compound & space group & system & functional & remark & result \\
\hline
B4 OZn & - & Ag(Zn)–S(O) & r2SCAN & - & pairing energy (positive means attraction) for Ag(Zn)⁰ + S(O)⁰ -> (Ag(Zn)–S(O))⁰ 0.51 eV; pairing energy (positive means attraction) for Ag(Zn)⁻¹ + S(O)⁰ -> (Ag(Zn)–S(O))⁻¹ 0.19 eV \\
C-type O3Sc2 & - & Mg(Sc)–Zr(Sc) & HSE06 & - & pairing energy (positive means attraction) for Fermi energy at mid-gap 0.33 eV; pairing energy (positive means attraction) for Fermi energy at the conduction band edge -0.09 eV; pairing energy (positive means attraction) for neutral pair from neutral constituents 4.86 eV \\
alpha-GaN & - & Al(Ga)–Ga(i) & HSE06 & the host may rearrange around Al_Ga–Ga_i(+1) & pairing energy (positive means attraction) for Al(Ga)⁰ + Ga(i)⁺¹ -> (Al(Ga)–Ga(i))⁺¹ 0.06 eV \\
2H-Se2W & P63/mmc & V(Se)–V(W) & r2SCAN & - & pairing energy (positive means attraction) for V(Se)⁰ + V(W)⁰ -> (V(Se)–V(W))⁰ 1.94 eV \\
m-O2Zr & - & C(O)–Sr(Zr) & HSE06 & C_O–Sr_Zr(+4) is lower with its parts further apart; the host may rearrange around C_O–Sr_Zr(+4); C_O–Sr_Zr(+4) may not be converged & pairing energy (positive means attraction) for Fermi energy at mid-gap 2.50 eV \\
alpha-quartz O2Si & - & C(Si)–N(O) & r2SCAN & - & pairing energy (positive means attraction) for C(Si)⁰ + N(O)⁰ -> (C(Si)–N(O))⁰ 0.87 eV; pairing energy (positive means attraction) for C(Si)⁰ + N(O)⁻¹ -> (C(Si)–N(O))⁻¹ 0.74 eV \\
zinc-blende InP & F-43m & O on P's site next to S on P's site & HSE06 & - & pairing energy (positive means attraction) for O(P)⁺¹ + S(P)⁺¹ -> (O(P)–S(P))⁺² -0.16 eV \\
HfO2 & Pca21 & Ta on Hf's site next to Y on Hf's site & HSE06 & some electrons of Ta_Hf–Y_Hf(-6) may be the host's own; Ta_Hf–Y_Hf(-6) may not be converged; some electrons of Ta_Hf(-5) may be the host's own; Ta_Hf(-5) may not be converged & pairing energy (positive means attraction) for Ta(Hf)⁻⁵ + Y(Hf)⁻¹ -> (Ta(Hf)–Y(Hf))⁻⁶ -0.40 eV \\
zircon-type HfO4Si & - & Si(Hf)–H(i) & HSE06 & - & pairing energy (positive means attraction) for Si(Hf)⁺¹ + H(i)⁺¹ -> (Si(Hf)–H(i))⁺² 0.82 eV; pairing energy (positive means attraction) for Si(Hf)⁰ + H(i)⁺¹ -> (Si(Hf)–H(i))⁺¹ 1.10 eV; pairing energy (positive means attraction) for Si(Hf)⁰ + H(i)⁻¹ -> (Si(Hf)–H(i))⁻¹ 2.65 eV \\
quartz-type GeO2 & - & F(O)–V(Ge) & HSE06 & F_O–v_Ge(-3) may not be converged; F_O–v_Ge can rearrange into a lower defect; v_Ge can rearrange into a lower defect & pairing energy (positive means attraction) for F(O)⁻¹ + V(Ge)⁻² -> (F(O)–V(Ge))⁻³ 3.81 eV \\
diamond cubic Si & Fd-3m & Ga on Si's site next to interstitial Mn & HSE06 & - & pairing energy (positive means attraction) for Fermi energy at the valence band edge 1.13 eV; pairing energy (positive means attraction) for Fermi energy at mid-gap 0.97 eV; pairing energy (positive means attraction) for Fermi energy at the conduction band edge 0.47 eV; pairing energy (positive means attraction) for neutral pair from neutral constituents 1.61 eV \\
beta-N4Si3 & - & C(Si)–O(i) & HSE06 & C_Si–O_i(+2) can rearrange into a lower defect; C_Si–O_i can rearrange into a lower defect; the host may rearrange around C_Si–O_i(+2) & pairing energy (positive means attraction) for Fermi energy at the valence band edge 1.19 eV \\
sinoite (N2OSi2) & - & F(O)–P(Si) & r2SCAN & some electrons of F_O–P_Si(-4) may be the host's own; F_O–P_Si(-4) may not be converged; some electrons of P_Si(-3) may be the host's own & pairing energy (positive means attraction) for F(O)⁻¹ + P(Si)⁻³ -> (F(O)–P(Si))⁻⁴ 1.09 eV \\
HfO4Zr & Pc & Ga(Hf)–W(Hf), chemically ordered alloy & r2SCAN & a level of Ga_Hf–W_Hf may be missing & pairing energy (positive means attraction) for Ga(Hf)⁰ + W(Hf)⁺² -> (Ga(Hf)–W(Hf))⁺² 0.44 eV; pairing energy (positive means attraction) for Ga(Hf)⁻¹ + W(Hf)⁺² -> (Ga(Hf)–W(Hf))⁺¹ 0.67 eV; pairing energy (positive means attraction) for Ga(Hf)⁻¹ + W(Hf)⁺¹ -> (Ga(Hf)–W(Hf))⁰ 0.42 eV; pairing energy (positive means attraction) for Ga(Hf)⁻¹ + W(Hf)⁰ -> (Ga(Hf)–W(Hf))⁻¹ 0.06 eV; pairing energy (positive means attraction) for Ga(Hf)⁻¹ + W(Hf)⁻¹ -> (Ga(Hf)–W(Hf))⁻² -0.01 eV \\
zinc blende GeSi & - & As(Si)–P(Si), chemically ordered alloy & HSE06 & As_Si–P_Si(+1) can rearrange into a lower defect; As_Si–P_Si can rearrange into a lower defect; P_Si(+1) can rearrange into a lower defect & pairing energy (positive means attraction) for Fermi energy at the conduction band edge -0.09 eV; pairing energy (positive means attraction) for neutral pair from neutral constituents -0.09 eV \\